DFT results

At the r2SCAN level, Sc6Ni2Ge (Immm) shows an abs. cross section per particle volume (small sphere in water, 400–700 nm) of 17 μm²/μm³ and an abs. cross section per particle volume (small sphere in water, 700–1350 nm) of 5.5 μm²/μm³.
At the r2SCAN level, GaN(0001) covered by Au2Pb shows an interface energy of 1.15 J/m^2.
According to r2SCAN, the (001) surface plane of barium tetratitanate (Pmmn) has a surface ionisation energy of 7.4 eV.
According to r2SCAN, Ag3ClF3 (P-1) has a VB1–VB2 splitting in the spin channel of the VBM of 0.13 eV.
According to r²SCAN with HSE06 band edges, SiGe(110) covered by YCu5 (remark: this method failed its lab check) has an electron injection barrier of 0.49 eV and a hole injection barrier of 0.54 eV.
According to r²SCAN+rVV10, the (100) surface plane of chromyl fluoride (P21/c) (outermost layer O, subsurface O and Cr) has a cleavage energy Ecl of 17.6 meV/Å^2 and a direction-averaged surface stress (tensile positive) of 0.1 N/m.
According to r²SCAN + spin-orbit coupling, Sc2CoZn (P4/mmm) has a mL(Co) with spins along the c direction of 0.043 μB, a mL(Sc) with spins along the a direction of -0.004 μB and a mL(Co) with spins along the a direction of 0.045 μB.
At the r²SCAN with HSE06's shift level, Ge29Se71 glass (remark: a learned potential made the glass; this method failed a lab check: Tauc gap, between like materials) shows a computed Tauc band gap of 1.691 eV.
At the r²SCAN+rVV10 level, Cs2CdGeCl6 (Fm-3m) shows an electron density-of-states effective mass of 0.80 m0, an effective density of states at the conduction band edge at room temperature of 1.8e+19 per cm³, an energy distance from the lowest conduction band to the next of 2.52 eV, a hole effective mass of 0.64 m0, a hole DOS effective mass of 2.2 m0 and an effective density of states in the valence band at room temperature of 8e+19 per cm³.
According to r2SCAN, Pd5Al3 (Pbam) has a plasma frequency of 3.8 eV, a Fermi-surface rms of the electron group velocity of 0.48 ×10⁶ m/s, an electron–phonon coupling-weighted log-average phonon energy ħω_log of 14 meV, a λ-weighted rms phonon frequency √⟨ω²⟩ of 19 meV, an electron-phonon coupling constant λ times mean square phonon energy of 95 meV² and a phonon energy at 50% of the integrated e-ph coupling strength λ of 14 meV.
At the derived from HSE06, and from the study of self-trapping (r²SCAN, with the carrier's self-interaction removed), with any spin-orbit correction level, Ca5Ta4O15 (P-3c1) shows a computed electron polaron level relative to the valence band maximum, with any spin-orbit correction to Eg of 3.48 eV.
According to r²SCAN+rVV10, rhombohedral PrAlO3(10-14)/cubic AlP(110) has an interfacial work of separation of 1.92 J/m^2, a shortest interfacial contact distance of 1.78 Å and a dipole potential step across the interface of -1.83 eV.
According to HSE06, cubic perovskite cesium strontium fluoride has a computed smallest direct gap of 8.39 eV and a bandgap calculated with spin–orbit coupling (SOC) of 8.35 eV.
At the r²SCAN+D4 level, B6NP5 (Pmm2) (ε_biax = +1.5% in the (001) plane) shows an effective mass of electrons of 0.37 m0.
At the r2SCAN level, Zn20BeS20 (P1) shows a V/N of 20 Å^3/atom.
At the PBEsol+D3 level, ordered BeSe0.5Te0.5 (I-42d) (remark: doubtful: it includes the strain energy of another functional's geometry) shows an enthalpy of formation of -0.5 eV atom⁻¹.
According to HISS, MgZnSn2O6 (R3) has a V/N of 11 Å^3/atom.
At the r²SCAN+U level, SrInMoF6 (P-31c) shows a V/N of 19 Å^3/atom.
According to r2SCAN, GdNi2SiH (Cmcm) has a V/N of 13 Å^3/atom.
At the r²SCAN+rVV10 level, the (0001) surface plane of YInSe2 (R-3m) (remark: may be polar) shows a surface energy of 0.7 J/m^2.
According to HSE06, conduction electrons in Li3PrSb2 (P-3m1) has a Seebeck coefficient α for a doping density of 1e+18/cm³ at 900 K of -14 μV/K, a Seebeck coefficient α for a doping density of 1e+19/cm³ at 900 K of -43 μV/K, a Seebeck coefficient α for a doping density of 1e+20/cm³ at 900 K of -174 μV/K and a Seebeck coefficient α for a doping density of 1e+21/cm³ at 900 K of -98 μV/K.
According to r2SCAN, RuRhZnSi (F-43m) has a V/N of 13 Å^3/atom.
According to HSE06, Ca6RhCu3Zn2As6 (P-62m) has a net magnetization of 0.0 μB/atom.
At the r2SCAN level, NaGeTaO5 (C2/c) (for T = 300 K) shows a κph of 2.5 W/mK, an isotopically pure lattice thermal conductivity of 2.5 W/mK, a lattice thermal conductivity at a crystallite size of 100 nm of 2.2 W/mK, a thermal diffusivity due to phonons of 1.0 mm²/s, a CV per unit volume of 2.44 MJ/(m³ K) and a heat-capacity-weighted anharmonic phonon linewidth as a percentage of frequency of 4.8.